Simulation summary

- aluminum nitride (AlN), Hf_Al–Zn_Al pair: hybrid DFT (HSE06) (remark: at or just beyond a band edge in HSE06) transition level ε(-/2-) measured from the VBM 5.95 eV, transition level ε(-/2-) measured down from the CBM -0.35 eV
- YBi(PO₄)₂ (I-4m2), point defect Yᵢ: hybrid DFT (HSE06) transition level ε(3+/2+) measured from the VBM 2.98 eV, transition level ε(3+/2+) measured down from the CBM 3.26 eV, transition level ε(2+/+) measured from the VBM 3.40 eV, transition level ε(2+/+) measured down from the CBM 2.84 eV